Sc2CoAg in P4/mmm, at 3 GPa
functional: PBEsol+DMFT
electronic specific-heat coefficient γ: 11.196 mJ/(mol K²)